crystal  space group  theory  result
MgCd2ZnS4  R3m  SevenNet-l3i5+D3(BJ) (machine-learned potential)  volume of the conventional unit cell (hexagonal axes) 551.3 Å³; number of atoms in the cell 24; volume per atom 22.97 Å³
MnRu5Ga4  P4/mmm  DFT (PBEsol)  unit cell volume (10 atoms) 132.1 Å³
BaPbPBr  Pmm2  DFT (PBEsol)  cell volume V (Z = 1) 170.2 Å³; volume per atom 42.56 Å³
Mg2GaVO6  R3  TM  volume of the conventional unit cell (hexagonal axes) 300.5 Å³; number of formula units Z 3; volume per atom 10.02 Å³
Sc2Hf3C4O  R3m  MACE-MPA-0 (machine-learned potential)  volume of the conventional unit cell (hexagonal axes) 376.2 Å³; number of formula units Z 3
NaScAs2O7  C2  r²SCAN+rVV10  conventional cell volume 284.2 Å³; number of atoms in the cell 22
K2Ca2IBr5  Amm2  r2SCAN meta-GGA  volume of the unit cell (20 atoms) 676.2 Å³
PtIn7As8S32  C2  r²SCAN+rVV10  unit cell volume 2409 Å³; number of atoms in the cell 96
ScPd2Sb  Fm-3m  mBEEF  conventional cell volume 279.8 Å³; number of atoms in the cell 16
AuIn2Sn2  C2/m  DFT (PBE)  unit cell volume (Z = 2) 256.8 Å³
Mn14RuCo  P4/mmm  r2SCAN meta-GGA  unit cell volume 170.4 Å³; number of formula units Z 1
SrB2PtO6  R-3  DFT-LDA  cell volume (hexagonal axes) 330.4 Å³; number of atoms in the cell 30; volume per atom 11.01 Å³
KAg2AsO4  I-42m  r2SCAN meta-GGA  volume of the unit cell 244.6 Å³; number of atoms in the cell 16
ordered Hf0.5Ti0.5Au  P4mm  TPSS  cell volume V (4 atoms) 71.89 Å³
Sc4Sb3  I-43d  r²SCAN+rVV10  unit cell volume (Z = 4) 654.6 Å³; volume per atom 23.38 Å³
Hg2ZnSTe2  I-4m2  optPBE-vdW  unit cell volume 377.7 Å³; number of atoms in the cell 12; volume per atom 31.47 Å³